DFT results

Task: estimate the BLYP result for Tl2Hg3Te4 (C2/c) (remark: it relaxed far from the starting structure).
Answer: ΔE_f -0.17 eV atom⁻¹

Q: What does r2SCAN meta-GGA give for LiAg3Cl6 (Cmmm)?
A: The lightness (L*) is 44, the redness (a*) is 9, the CIELAB b* is 10 and the C* is 14.

Task: estimate the r2SCAN+rVV10 shifted to the HSE06 gap result for Sr4AsSe2Cl (I4/mmm).
Answer: refractive index in the long-wavelength limit 2.28, ε_∞ 5.22, optical constant n at 589 nm 2.59, long-wavelength refractive-index anisotropy 0.041, birefringence Δn at 589 nm 0.101 and photon energy hν at the 1 per micron onset of direct absorption 1.96 eV

Task: estimate the r2SCAN+rVV10 result for Ga16TeO24F6 (P-3).
Answer: volume 10.1 Å³ per atom